According to optB86b-vdW+U, Ru2EuSi2 in No. 139 has a magnetic moment of 7.14 μB per formula unit. According to r²SCAN, ZrGa2O5 in No. 13 has a M_tot per f.u. of 0.00 μB. According to LDA, VPt2SSe5 in Cm (remark: another spin order may be lower) has a magnetic moment of 0.98 μB/formula unit. According to r²SCAN, Cu2K4Cs2O5 in No. 12 has a magnetic moment of 0.00 μB per formula unit. At the LDA (VWN) level, CdFe2Si in No. 123 (remark: another spin order may be lower) shows a net magnetic moment of 1.97 μB per formula unit. At the WC level, CoIr2Ru in No. 12 (remark: another spin order may be lower) shows a total moment μ_tot of 1.25 μB per formula unit. At the LAK level, VHfO4 in No. 166 (remark: another spin order may be lower) shows a magnetic moment per formula unit of 1.00 μB. According to r²SCAN, RhRu2YB2 in No. 65 has a net moment per formula unit of 0.00 μB.